- smirnite (Bi2O2(TeO3)), tellurium-on-bismuth antisite defect, on the 4c site with fractional coordinates (0.12, 0.25, 0): HSE06 (remark: further charges may be stable) transition level above valence band (+1/0) 3.13 eV, transition level below conduction band (+1/0) 0.01 eV
- CsSbPo2 in P2_1/c, monoclinic, substitutional tin on the antimony site: r2SCAN+rVV10 with HSE06 band edges (remark: further charges may be stable) transition level above valence band (+1/-1) 0.40 eV, transition level below conduction band (+1/-1) 0.35 eV
- Sr2MgSb2 in Cmc2_1, orthorhombic, native strontium interstitial: DD-RSH-CAM transition level above valence band (+2/+1) 1.39 eV, transition level below conduction band (+2/+1) 0.08 eV, transition level above valence band (+1/0) 1.46 eV, transition level below conduction band (+1/0) 0.02 eV
- Sr2(CN2)Cl2 in C2/m, monoclinic, substitutional sulfur on the chlorine site: HSE06 transition level above valence band (+1/0) 0.57 eV, transition level below conduction band (+1/0) 4.89 eV, transition level above valence band (0/-1) 1.31 eV, transition level below conduction band (0/-1) 4.15 eV
- monoclinic Ga2O3, defect pair of substitutional lithium on the gallium site and substitutional sulfur on the oxygen site: HSE06 (remark: Li_Ga–S_O(+4) has rearranged away from the named sites) transition level above valence band (+4/+2) 2.28 eV, transition level below conduction band (+4/+2) 1.90 eV
- glassy Ta2O5, substitutional palladium on the tantalum site, mean of the individual site values: r2SCAN (remark: the same calculation in HSE06 failed its lab check; a learned potential made the glass) transition level above valence band (0/-1) 0.74 eV, transition level above valence band (-1/-2) 1.48 eV, transition level above valence band (-2/-3) 1.82 eV, transition level above valence band (-3/-4) 3.39 eV, transition level above valence band (0/-2) 1.11 eV, transition level above valence band (-1/-3) 1.65 eV
- HgBeS2 in Pna2_1, orthorhombic, beryllium monovacancy: r2SCAN with HSE06 band edges (remark: further charges may be stable) transition level above valence band (+4/+2) 0.25 eV, transition level below conduction band (+4/+2) 2.33 eV, transition level above valence band (+2/0) 0.69 eV, transition level below conduction band (+2/0) 1.89 eV, transition level above valence band (0/-2) 1.08 eV, transition level below conduction band (0/-2) 1.49 eV
- MgCdZn2Te4 in I-42m, tetragonal, hydrogen interstitial: HSE06 transition level above valence band (+1/-1) 1.17 eV, transition level below conduction band (+1/-1) 1.06 eV